First-principles data

Compound; Symmetry; System; Functional; Remark; Result
Sc4BS3; Cmmm, no. 65; -; DFT (r2SCAN); -; mean interband ε2 from 800 to 2500 nm 8.8
Zn3InAlO6; R3m, no. 160; -; hybrid DFT (HSE06); -; "computed least direct gap 3.11 eV; density 5.71 g/cm³; energy above competing phases 34 meV/atom"
yttrium molybdate (Y2Mo3O12); Pba2, no. 32; substitutional Mg impurity at the Y site (Mg_Y), on the 4c site with fractional coordinates (0.19, 0.5, 0.47); r2SCAN with HSE06 band edges; -; "zero phonon line (electron capture at charge 0) 3.59 eV; relaxation energy (electron capture at charge 0) 1.13 eV; mean phonon energy (electron capture at charge 0) 81 meV; lower bound on the Huang Rhys factor (electron capture at charge 0) 13.9; classical barrier to nonradiative capture (electron capture at charge 0) 1.33 eV; emission peak if radiative (electron capture at charge 0) 2.46 eV"
Ti3MnNi2Al3; P-62m, no. 189; -; DFT (r2SCAN); -; "mean field temperature 57 K; magnon bandwidth 186 meV"
Al5P3Se3; Pmm2, no. 25; -; DFT (r2SCAN); -; "elastic constant (C44) 40.3 GPa; elastic constant (C55) 48.8 GPa; elastic constant (C66) 17.4 GPa"
Cr3Pd12Au; P4/mmm, no. 123; -; DFT (r2SCAN); -; net moment 0.00 μB/atom
V2Ru5GaB2; P4/mbm; -; DFT (r2SCAN); -; "mean Bader charge (V) 1.24 e; mean Bader charge (Ru) -0.50 e; mean Bader charge (Ga) 0.39 e; mean Bader charge (B) -0.18 e"
ZnAg5Nb2S8; C222, no. 21; large pair separation; r2SCAN+D3(BJ)-ATM; -; "computed widest gap near the Fermi level 1.079 eV; computed gap between filled and empty levels 0.375 eV"
Sc2NiGa8; P4/mmm; -; DFT (r2SCAN); -; "shear modulus 47.2 GPa; Young's modulus 121 GPa; Poisson ratio 0.28; density 6.56 g/cm³; hydrostatic bulk modulus 93.1 GPa; universal anisotropy index 0.26"
Mg4AgZn3; R-3m, no. 166; -; DFT (r2SCAN); -; "states at the Fermi level per eV per atom of its element (Ag 4d) 0.026; states at the Fermi level per eV per atom of its element (Zn 3d) 0.004"
monoclinic Pd5B2(100)/monoclinic Nb2O5(100); -; -; r2SCAN+rVV10; -; "shortest distance across 1.40 Å; interface dipole -0.12 eV"
LiCu7Sb8F48; Fm-3m, no. 225; -; DFT (r2SCAN); the magnetic order is undecided; net moment 0.00 μB/atom
LaSi2 deposited on AlSb(110); -; -; DFT (r2SCAN); -; interface energy 0.13 J/m²
boron monoarsenide (BAs); -; Ru interstitial migration, zinc-blende, q = 0, unpaired electrons: 2; RPA+ on HSE06's orbitals; this method missed its lab check; migration barrier (in all three dimensions) 2.08 eV
PbZr0.5Sn0.5O3/Ba0.5Pb0.5SnO3 on Ba0.5Pb0.5SnO3(001); -; -; a dielectric-dependent hybrid with spin–orbit coupling; -; "hole barrier from the first layer into the second 0.672 eV; computed first layer's gap 3.58 eV; computed second layer's gap 3.03 eV"
Ga2Al2NP3; P1, no. 1; -; hybrid DFT (HSE06); -; "computed widest gap near the Fermi level 1.074 eV; computed gap between filled and empty levels 1.074 eV"
Mg2AgAlS4; I-4, no. 82; -; DFT (LDA); doubtful: it includes the strain energy of another functional's geometry; energy relative to the I-42m order 9.432 meV/atom
RbBiO2; C2/c; -; DFT (r2SCAN); -; "mean electronic permittivity 3.70; mean static permittivity 11.2; mean polar phonon 43 meV; mean phonon 27 meV"
RbGdMnTe3; Cmcm; -; DFT (r2SCAN); -; Curie Weiss temperature -100 K
cubic perovskite potassium metaniobate(211) surface; -; -; DFT (r2SCAN); may be polar; surface energy 2.13 J/m2
ScRuZn2; I4/mmm, no. 139; -; DFT (r2SCAN); -; "shear modulus 49.1 GPa; Young's modulus 132 GPa; Poisson ratio 0.34; density 7.68 g/cm³; hydrostatic bulk modulus 137 GPa; universal anisotropy index 2.4"
V12RuSi3; Pmmm, no. 47; -; DFT (r2SCAN); -; "reflectance (450 nm) 59 %; reflectance (550 nm) 61 %; reflectance (633 nm) 64 %; reflectance (650 nm) 65 %"
In2Bi3; P1, no. 1; -; r2SCAN+rVV10; -; "states at the Fermi level per eV per atom of its element (In 5s) 0.092; states at the Fermi level per eV per atom of its element (In 5p) 0.27; states at the Fermi level per eV per atom of its element (Bi 6s) 0.032; states at the Fermi level per eV per atom of its element (Bi 6p) 0.51"
CdHg2ZnTe4; P-4m2, no. 115; +1% isotropic strain within the (110) plane; B1WC; -; computed band gap 0.60 eV